DFT results

Compound; Symmetry; System; Theory; Result
V8Co; R-3; (2-1-13) surface; r²SCAN; surface energy 2.62 J/m2
CoCuSb; P4/nmm, #129; -; r²SCAN; "absorption of a small sphere in water (400 to 700 nm) 14 μm²/μm³; absorption of a small sphere in water (700 to 1350 nm) 6.9 μm²/μm³"
C₅H₁₂BaCl₂O₁₁P₂; C2/m, #12; -; r2SCAN+rVV10; formation energy -1.18 eV/atom
BaMnN₃; Cmcm, #63; -; r²SCAN; "mean Bader basin volume (Ba) 24.3 Å³; mean Bader basin volume (Mn) 9.6 Å³; mean Bader basin volume (N) 13.7 Å³"
FeInCrF6; C2; -; r2SCAN+U; "field gradient Vzz (Fe) 18.9 ×10²¹ V/m²; field gradient's asymmetry (Fe) 0.36; field gradient Vzz (In) -2.62 ×10²¹ V/m²; field gradient's asymmetry (In) 0.22; quadrupole coupling size (In) 49.0 MHz; highest NQR line (In) 8.13 MHz"
Rb2Ag2SeTe; P-6m2; -2% biaxial strain in the (10-10) plane; HSE; computed band gap 0.65 eV
YZrO₃; C2, #5; at T = 300 K; r²SCAN; "frequency below which heat is carried in 100 nm grains (50%) 70 cm-1; frequency below which heat is carried in 100 nm grains (90%) 175 cm-1"
CeCu₄Al₂; I4/mmm, #139; -; r²SCAN; mean energy of a set of vacancies 1.01 eV